First-principles data

## Li2Ca7O8 (lithium calcium oxide) (P-3m1, trigonal), temperature: 300, grain: 20
Boltzmann equation in PET-MAD, on a structure that the potential relaxed and DFT didn't results
mean lattice thermal conductivity in grains of 20 nm at 300 K by the Boltzmann equation in a learned potential: 6.15 W/(m K)